Computed values

compound	space group	system	functional	remark	result
Y₂TiVO₆	P2₁/c	300 K	r2SCAN+U	-	lattice thermal conductivity κ_L 5.5 W/m-K; isotope-pure lattice thermal conductivity (LTC) 5.5 W/m-K; κ_ph with boundary scattering for 100 nm grains 3.6 W/m-K; lattice thermal diffusivity 2.0 mm²/s; volumetric heat capacity at constant volume 2.82 MJ/(m³ K); anharmonic phonon linewidth as a percentage of phonon frequency (weighted by heat capacity) 2.2
Pd₃Pt₃Ag₂	C2/m	-	r²SCAN	metallic, and in good metals electrons carry most of the heat	ratio of bulk modulus to shear modulus 3.66; v_l 4.13 km/s; v_t 1.85 km/s; Debye sound velocity v_D 2.08 km/s; θ_Debye 248 K; κ_L,min 0.70 W/m-K
Pt₃Cu₇ (010)	C2/m	d_slab = 3.7 Å	GGA-PBEsol	-	near-Fermi-level density of states (DOS, window half-width ≈ 0.2 eV) 0.465 states/eV per atom
orthorhombic As₂O₅	-	S atom occupying an O lattice site, at (0.21, 0.22, 0.25), Wyckoff 4a	r2SCAN with HSE06 band edges	-	zero-phonon line (ZPL) for electron capture at q = +1 2.44 eV; average vibrational quantum for electron capture by a centre of charge +1 66 meV; luminescence peak if a centre of charge +1 captures an electron radiatively 1.51 eV
La3NiBi	Pnma	-	r2SCAN+rVV10	-	nearest-neighbour La–Ni distance 2.45 Å; nearest-neighbour La–Bi distance 3.38 Å
BaP2O4H4	Ccce	-1% uniaxial strain along [001]	r2SCAN+D3(BJ)	-	CBM effective mass 0.72 m₀
NiGa2VO6	C2/c	-	r2SCAN+U	-	B_0 176 GPa
Ni₂SnAs	Pmmn	-	r²SCAN	-	cell volume per atom 15.4 Å³/atom